DFT results

We ran PET-OMAD-S+D3(BJ) (machine-learned potential) on MgCdZnSe₃ (P3m1) and found that its unit cell volume is 296.2 Å³ and its number of formula units Z is 2.

We ran PET-OMat-S (machine-learned potential) on Fe3Co2 (C2/m) and found that its unit cell volume is 114.7 Å³ and its number of atoms in the cell is 10.

We ran DFT (PBEsol) on ordered In₀.₄Al₀.₆As₀.₆P₀.₄ (Imm2) and found that its unit cell volume is 475.8 Å³, its number of atoms in the cell is 20 and its volume per atom is 23.79 Å³.

When hcp Pt (P63/mmc) is calculated with GFN1-xTB (tight binding) (remark: doubtful: it relaxed to a cell whose proportions differ from the given one's by over 8%), the unit cell volume (2 atoms) is 35.35 Å³.

We ran rSCAN on BeZrIrAl (F4̄3m) and found that its unit cell volume (Z = 4) is 238.0 Å³.

When ScPt₅Sb (P4/mmm) is calculated with DFT (PBEsol), the unit cell volume (7 atoms) is 119.0 Å³.

We ran vdW-DF-cx on Sn₅Te₆ (R3̄m) and found that its unit cell volume (hexagonal axes, Z = 3) is 1051 Å³.

When TaNi₂B₄ (Immm) is calculated with r2SCAN meta-GGA, the unit cell volume (Z = 2) is 120.0 Å³.

We ran vdW-DF2 on rutile CrO2 (P42/mnm) and found that its unit cell volume is 60.66 Å³ and its number of atoms in the cell is 6.

We ran r2SCAN+rVV10+SOC on Ag₂CdGeCl₆ (R3) and found that its unit cell volume (hexagonal axes) is 713.1 Å³, its number of formula units Z is 3 and its volume per atom is 23.77 Å³.

When Rb₂UPoO₆ (Fm3̄m) is calculated with r2SCAN meta-GGA, the unit cell volume (Z = 4) is 652.0 Å³.

We ran MACE-MPA-0 (machine-learned potential) on zirconium(IV) silicate (P2₁) and found that its unit cell volume is 215.2 Å³ and its number of formula units Z is 2.

We ran r2SCAN meta-GGA on AcGaF₆ (R3̄m) and found that its unit cell volume (hexagonal axes) is 307.0 Å³ and its number of formula units Z is 3.

We ran MS2 on dipotassium sulfate (Pnma) and found that its unit cell volume is 433.4 Å³, its number of atoms in the cell is 28 and its volume per atom is 15.48 Å³.

We ran HSEsol on cubic lanthanum iron oxide (Pm3̄m) and found that its unit cell volume (Z = 1) is 58.75 Å³.

When Co₂AlSi₂ (P3̄m1) is calculated with DFT (PBEsol), the unit cell volume is 60.21 Å³, the number of atoms in the cell is 5 and the volume per atom is 12.04 Å³.

When cubic zirconium oxide sulfide is calculated with SCAN, the unit cell volume (12 atoms) is 186.8 Å³.

We ran r2SCAN meta-GGA on Pd3NiGe4 (Pm) and found that its unit cell volume is 123.7 Å³ and its number of formula units Z is 1.

We ran r2SCAN meta-GGA on Zr₅CuBi₃ (P6₃/mcm) and found that its unit cell volume is 394.2 Å³ and its number of atoms in the cell is 18.

We ran HSE06 hybrid DFT on Ca₂Au₃Ga (Pmm2) and found that its unit cell volume (6 atoms) is 137.1 Å³.

When ordered PbZr₀.₅Ti₀.₅O₃ (R3m) is calculated with DFT (PBEsol), the unit cell volume (hexagonal axes) is 399.0 Å³ and the number of atoms in the cell is 30.

We ran optB86b-vdW on Ru₂VGe (Fm3̄m) and found that its unit cell volume (Z = 4) is 214.9 Å³.

When cerium tritelluride (Cmcm) is calculated with revPBE (remark: it relaxed far from the starting structure), the unit cell volume is 635.4 Å³, the number of atoms in the cell is 16 and the volume per atom is 39.71 Å³.

When CoNi₃ (P6₃/mmc) is calculated with MEAM (force field), the unit cell volume (8 atoms) is 88.09 Å³ and the volume per atom is 11.01 Å³.

We ran r2SCAN+SOC on Ti₃TaGe₂ (P3̄m1) and found that its unit cell volume (6 atoms) is 94.86 Å³.

When BaSrPtAl (P3m1) is calculated with r2SCAN+rVV10, the unit cell volume (4 atoms) is 145.6 Å³ and the volume per atom is 36.39 Å³.

When ZrSi₃C₂Ge₂ (P3m1) is calculated with PET-OMat-S (machine-learned potential), the unit cell volume is 138.7 Å³ and the number of formula units Z is 1.

When W₃S₈O (Cmmm) is calculated with HSE06 hybrid DFT, the unit cell volume (24 atoms) is 624.1 Å³.

When SrCuScSe₃ (Cmcm) is calculated with r2SCAN+rVV10, the unit cell volume (Z = 4) is 536.2 Å³ and the volume per atom is 22.34 Å³.

When AgCrZrS₄ (Imma) is calculated with r2SCAN meta-GGA, the unit cell volume is 575.7 Å³, the number of formula units Z is 4 and the volume per atom is 20.56 Å³.

When Ba₃Rh₇B₆ (F222) is calculated with r2SCAN meta-GGA, the unit cell volume is 978.6 Å³ and the number of atoms in the cell is 64.

We ran PBE+D4 on In₂PN (P4̄m2) and found that its unit cell volume (Z = 1) is 81.83 Å³ and its volume per atom is 20.46 Å³.